DFT results

Measurements on NaCaMn3Si5O14(OH) (P-1) find a density of 3.46 g/cm³ (marsturite, measured specific gravity, natural sample). With r²SCAN+U, we obtain for marsturite (NaCaMn3Si5O14(OH)) an energy above hull of 0.0 meV/atom and a density of 3.48 g/cm³.

Calculations on Mn2Pd8Sb (C2/m) with r2SCAN meta-GGA yield a nearest neighbours (Mn–Pd) of 2.64 Å, a nearest neighbours (Pd–Pd) of 2.70 Å and a nearest neighbours (Pd–Sb) of 2.70 Å.

With rVV10, we obtain for trigonal K3Ga3S3Te2Se (P31m) a volume of 29.6 Å³/atom.

With r²SCAN+rVV10, we obtain for MnTeSe4 (C2/m) (at 600 K) a median free path (heat carriers) of 14 nm, a median speed (heat carriers) of 2.0 km/s and a median lifetime (heat carriers) of 5.6 ps.

Calculations on Co4Ge (I4/m) with r2SCAN meta-GGA yield a density of 9.05 g/cm³, a cohesive energy of 4.56 eV/atom and a states at Fermi level of 0.55 per eV per atom.

With r2SCAN meta-GGA, we obtain for tetragonal YRh4CuGa2 (P4/mmm) a states at the Fermi level per eV per atom of its element (Y 4d) of 0.15, a states at the Fermi level per eV per atom of its element (Rh 4d) of 0.57, a states at the Fermi level per eV per atom of its element (Cu 3d) of 0.25, a states at the Fermi level per eV per atom of its element (Ga 4s) of 0.020 and a states at the Fermi level per eV per atom of its element (Ga 4p) of 0.16.

With r2SCAN meta-GGA, we obtain for a PdTi/amorphous HfO2 gate stack (remark: a learned potential made the glass; this method failed a lab check: effective work function on HfO₂) an effective work function of 3.776 eV.

With r2SCAN meta-GGA, we obtain for tetragonal Y4Pt3Ga16 (P4/mmm) a formation energy of -0.67 eV/atom.

With r²SCAN shifted to the HSE06 gap, we obtain for tetragonal KBiCu2F8 (I422) a refractive index at 589 nm (across c) of 1.59 and a refractive index at 589 nm (along c) of 1.62.

With r2SCAN meta-GGA, we obtain for Sr2NiPt4Sn3 (P-4m2) a field gradient Vzz (Sr) of 0.97 ×10²¹ V/m², a field gradient's asymmetry (Sr) of 0.39, a quadrupole coupling size (Sr) of 7.15 MHz and a highest NQR line (Sr) of 1.18 MHz.

With r2SCAN meta-GGA, we obtain for orthorhombic Hf4CN (Imma) an elastic constant (C11) of 286 GPa, an elastic constant (C12) of 53.9 GPa, an elastic constant (C13) of 152 GPa, an elastic constant (C22) of 275 GPa, an elastic constant (C23) of 162 GPa and an elastic constant (C33) of 173 GPa.

Calculations on monoclinic CoTaO4 (P2/c) with r²SCAN+U yield a bulk modulus of 236 GPa.